Computed values

r²SCAN run on Cs2SrMgF6 in #123 finished: conduction-band density-of-states effective mass = 0.46 mₑ, effective DOS N_c (T = 300 K) = 7.8e+18 per cm³, splitting between the lowest and second-lowest conduction bands = 1.13 eV, effective mass (holes) = 21 mₑ, density of states effective mass of holes = 31 mₑ, effective valence band density of states (300 K) = 4.4e+21 per cm³
r²SCAN run on BiCdS2Cl in #62 finished: conduction-band density-of-states effective mass = 0.79 mₑ, effective DOS N_c (T = 300 K) = 1.8e+19 per cm³, splitting between the lowest and second-lowest conduction bands = 0.00 eV, effective mass (holes) = 2.4 mₑ, density of states effective mass of holes = 3.4 mₑ, effective valence band density of states (300 K) = 1.6e+20 per cm³
r2SCAN+U+rVV10 run on Na2TlVBr6 in #1 finished: conduction-band density-of-states effective mass = 2.7 mₑ, effective DOS N_c (T = 300 K) = 1.1e+20 per cm³, energy difference from the first conduction band to the next with the same spin = 1.15 eV, spin splitting between the conduction band edges = 1.24 eV, effective mass (holes) = 3.7 mₑ, density of states effective mass of holes = 5.1 mₑ
r²SCAN run on LuCuO3 in #62 finished: conduction-band density-of-states effective mass = 2.4 mₑ, effective DOS N_c (T = 300 K) = 9.1e+19 per cm³, splitting between the lowest and second-lowest conduction bands = 0.04 eV, effective mass (holes) = 3.5 mₑ, density of states effective mass of holes = 6.5 mₑ, effective valence band density of states (300 K) = 4.2e+20 per cm³
r2SCAN+rVV10 run on C18H14N2O4S in #2 finished: conduction-band density-of-states effective mass = 4.6 mₑ, effective DOS N_c (T = 300 K) = 2.5e+20 per cm³, splitting between the lowest and second-lowest conduction bands = 0.00 eV, effective mass (holes) = 7.3 mₑ, density of states effective mass of holes = 9.5 mₑ, effective valence band density of states (300 K) = 7.4e+20 per cm³
r²SCAN run on RbPbAsO4 in #11 finished: conduction-band density-of-states effective mass = 2.9 mₑ, effective DOS N_c (T = 300 K) = 1.2e+20 per cm³, splitting between the lowest and second-lowest conduction bands = 0.07 eV, effective mass (holes) = 4.7 mₑ, density of states effective mass of holes = 10 mₑ, effective valence band density of states (300 K) = 7.9e+20 per cm³
r2SCAN+rVV10 run on Cs2PaAt6 in #225 finished: conduction-band density-of-states effective mass = 8.4 mₑ, effective DOS N_c (T = 300 K) = 6.1e+20 per cm³, energy difference from the first conduction band to the next with the same spin = 0.00 eV, density of states effective mass of holes = 19 mₑ, effective valence band density of states (300 K) = 2.1e+21 per cm³, splitting between the top valence band and the next same-spin band = 1.03 eV
r2SCAN+rVV10 run on NaBaHgAs in #216 finished: conduction-band density-of-states effective mass = 1.3 mₑ, effective DOS N_c (T = 300 K) = 3.5e+19 per cm³, splitting between the lowest and second-lowest conduction bands = 1.59 eV, effective mass (holes) = 0.66 mₑ, density of states effective mass of holes = 3.6 mₑ, effective valence band density of states (300 K) = 1.7e+20 per cm³
r2SCAN+U run on clinopyroxene CaMnGe2O6 finished: conduction-band density-of-states effective mass = 0.40 mₑ, effective DOS N_c (T = 300 K) = 6.3e+18 per cm³, energy difference from the first conduction band to the next with the same spin = 1.83 eV, effective mass (holes) = 3.8 mₑ, density of states effective mass of holes = 5.9 mₑ, effective valence band density of states (300 K) = 3.6e+20 per cm³
r²SCAN run on K3PdIn2O6 in #12 finished: conduction-band density-of-states effective mass = 18 mₑ, effective DOS N_c (T = 300 K) = 2e+21 per cm³, energy difference from the first conduction band to the next with the same spin = 0.03 eV, effective mass (holes) = 12 mₑ, density of states effective mass of holes = 11 mₑ, effective valence band density of states (300 K) = 8.8e+20 per cm³
r2SCAN+rVV10 run on ordered Cd0.5Zn0.5Te in #160 finished: conduction-band density-of-states effective mass = 0.11 mₑ, effective DOS N_c (T = 300 K) = 9.1e+17 per cm³, splitting between the lowest and second-lowest conduction bands = 0.95 eV, effective mass (holes) = 0.50 mₑ, density of states effective mass of holes = 1.2 mₑ, effective valence band density of states (300 K) = 3.2e+19 per cm³
r2SCAN+U run on NaLiCe2Br8 in P2/m finished: conduction-band density-of-states effective mass = 18 mₑ, effective DOS N_c (T = 300 K) = 1.9e+21 per cm³, energy difference from the first conduction band to the next with the same spin = 0.01 eV, density of states effective mass of holes = 32 mₑ, effective valence band density of states (300 K) = 4.5e+21 per cm³, splitting between the top valence band and the next same-spin band = 1.05 eV
r2SCAN+rVV10 run on FePd2O6 in #162 finished: conduction-band density-of-states effective mass = 2.9 mₑ, effective DOS N_c (T = 300 K) = 1.2e+20 per cm³, energy difference from the first conduction band to the next with the same spin = 0.28 eV, effective mass (holes) = 4.0 mₑ, density of states effective mass of holes = 4.5 mₑ, effective valence band density of states (300 K) = 2.4e+20 per cm³
r²SCAN run on Pb2MoO5 in C2/m finished: conduction-band density-of-states effective mass = 1.3 mₑ, effective DOS N_c (T = 300 K) = 3.5e+19 per cm³, splitting between the lowest and second-lowest conduction bands = 0.17 eV, effective mass (holes) = 2.3 mₑ, density of states effective mass of holes = 4.3 mₑ, effective valence band density of states (300 K) = 2.2e+20 per cm³
r2SCAN+U run on Ba5Fe3F19 in #87 finished: conduction-band density-of-states effective mass = 28 mₑ, effective DOS N_c (T = 300 K) = 3.7e+21 per cm³, energy difference from the first conduction band to the next with the same spin = 0.00 eV, effective mass (holes) = 28 mₑ, density of states effective mass of holes = 23 mₑ, effective valence band density of states (300 K) = 2.8e+21 per cm³
r2SCAN+rVV10 run on KPbSCl in #160 finished: conduction-band density-of-states effective mass = 0.61 mₑ, effective DOS N_c (T = 300 K) = 1.2e+19 per cm³, splitting between the lowest and second-lowest conduction bands = 1.78 eV, effective mass (holes) = 2.0 mₑ, density of states effective mass of holes = 6.7 mₑ, effective valence band density of states (300 K) = 4.3e+20 per cm³
r2SCAN+rVV10 run on Lu2GeBr2 in #166 finished: conduction-band density-of-states effective mass = 2.6 mₑ, effective DOS N_c (T = 300 K) = 1.1e+20 per cm³, splitting between the lowest and second-lowest conduction bands = 2.39 eV, effective mass (holes) = 0.92 mₑ, density of states effective mass of holes = 2.2 mₑ, effective valence band density of states (300 K) = 8.2e+19 per cm³
r2SCAN+rVV10 run on K6ZnS4 in #186 finished: conduction-band density-of-states effective mass = 0.42 mₑ, effective DOS N_c (T = 300 K) = 6.9e+18 per cm³, splitting between the lowest and second-lowest conduction bands = 1.29 eV, effective mass (holes) = 3.4 mₑ, density of states effective mass of holes = 4.4 mₑ, effective valence band density of states (300 K) = 2.3e+20 per cm³
r2SCAN+rVV10 run on Cs2OsOCl5 in I4mm finished: conduction-band density-of-states effective mass = 12 mₑ, effective DOS N_c (T = 300 K) = 1.1e+21 per cm³, energy difference from the first conduction band to the next with the same spin = 1.11 eV, effective mass (holes) = 9.0 mₑ, density of states effective mass of holes = 7.9 mₑ, effective valence band density of states (300 K) = 5.6e+20 per cm³
r2SCAN+rVV10 run on Sr3SeS2 in #71 finished: conduction-band density-of-states effective mass = 0.97 mₑ, effective DOS N_c (T = 300 K) = 2.4e+19 per cm³, splitting between the lowest and second-lowest conduction bands = 0.63 eV, effective mass (holes) = 0.88 mₑ, density of states effective mass of holes = 1.1 mₑ, effective valence band density of states (300 K) = 2.8e+19 per cm³
r2SCAN+U run on Ba2MoF8 in #12 finished: conduction-band density-of-states effective mass = 17 mₑ, effective DOS N_c (T = 300 K) = 1.8e+21 per cm³, energy difference from the first conduction band to the next with the same spin = 3.08 eV, spin splitting between the conduction band edges = 1.13 eV, effective mass (holes) = 18 mₑ, density of states effective mass of holes = 11 mₑ
r2SCAN+rVV10 run on C2H8Hg3NSb3Se8 in #39 finished: conduction-band density-of-states effective mass = 1.6 mₑ, effective DOS N_c (T = 300 K) = 4.9e+19 per cm³, splitting between the lowest and second-lowest conduction bands = 0.10 eV, effective mass (holes) = 3.8 mₑ, density of states effective mass of holes = 5.5 mₑ, effective valence band density of states (300 K) = 3.3e+20 per cm³
r2SCAN+U run on CaFeO2Br in #12 finished: conduction-band density-of-states effective mass = 16 mₑ, effective DOS N_c (T = 300 K) = 1.6e+21 per cm³, energy difference from the first conduction band to the next with the same spin = 0.01 eV, effective mass (holes) = 35 mₑ, density of states effective mass of holes = 16 mₑ, effective valence band density of states (300 K) = 1.6e+21 per cm³
r2SCAN+rVV10 run on Rb3La2PmSe6 in #12 finished: conduction-band density-of-states effective mass = 1.4 mₑ, effective DOS N_c (T = 300 K) = 4.3e+19 per cm³, splitting between the lowest and second-lowest conduction bands = 0.25 eV, effective mass (holes) = 1.0 mₑ, density of states effective mass of holes = 1.8 mₑ, effective valence band density of states (300 K) = 6.3e+19 per cm³